Calculated properties

Compound	Space group	System	Method	Remark	Result
Ca4IrO6	R-3c	V_O⁰, O-rich	r²SCAN	-	defect formation energy (no ionic relaxation) 4.82 eV; ΔM_tot 0.0 μ_B
CuGaCl4	P-42c	holes	HSE06 with spin–orbit coupling	The holes are so heavy that they may hop rather than move in bands, which the calculation assumes	Seebeck coefficient at 600 K and a carrier concentration of 1e+18 cm⁻³ 835 μV K⁻¹; Seebeck coefficient at 600 K and a carrier concentration of 1e+19 cm⁻³ 637 μV K⁻¹; Seebeck coefficient at 600 K and a carrier concentration of 1e+20 cm⁻³ 439 μV K⁻¹; Seebeck coefficient at 600 K and a carrier concentration of 1e+21 cm⁻³ 245 μV K⁻¹
NpPd2Ge2	I4/mmm	-	r²SCAN	-	DOS at E_F 0.52 per eV per atom
Cd4HgS4Te	Cm	-	r2SCAN0	-	theoretical electronic band gap 1.85 eV